Formula, Symmetry, Theory, Result
Al1 Fe1 Y1, "Amm2, #38", DFT-r2SCAN, unit-cell volume 449.0 Å³; number of atoms in the cell 24
Be1 Co1 Na2 O4, "Pc, #7", DFT-r2SCAN, unit-cell volume (Z = 2) 185.1 Å³
Ga2 Ir1 Ni1 Rh4, "P4/mmm, #123", DFT-r2SCAN, unit-cell volume (Z = 1) 107.5 Å³
Ni2 Ru1 W1, "P4/mmm, #123", MS-B86bl, unit-cell volume (Z = 1) 49.85 Å³
Al2 Ni5 Sc1, "I4/mmm, #139", DFT-r2SCAN, unit-cell volume 193.8 Å³; number of atoms in the cell 16
Na4 O12 V5, "P-3, #147", PBE+U, unit-cell volume (21 atoms) 238.1 Å³
Cs1 Pb1 Sb1, "P63mc, #186", AM05, unit-cell volume 257.4 Å³; number of atoms in the cell 6
S1 Se1 Tl1 Y1, "P63mc, #186", DFT-PBEsol, unit-cell volume 211.1 Å³; number of formula units Z 2